DFT results

compound  symmetry  case  method  result
Cu7MgP8N16  I-4  no spin  B3LYP  crystal density 4.90 g/cc
TbIr4B4  P4_2/n  -  r²SCAN  elastic constant C16 40.9 GPa
C9H21P  P-1  substitutional N impurity at the C site, on the 2i (0.22, 0.33, 0.44) site  r²SCAN+rVV10 with HSE06 band edges  zero-phonon line (ZPL) for hole capture at q = -1 2.99 eV; Franck-Condon shift dFC for capture of a hole by a center of charge -1 1.07 eV; PL band maximum ħω_max for radiative capture of a VBM hole in charge state -1 1.92 eV; emission FWHM at 300 K for hole capture in charge state -1 0.67 eV
KRbTl2O2  Cm  -  HSE  atomic volume 25 Å3/atom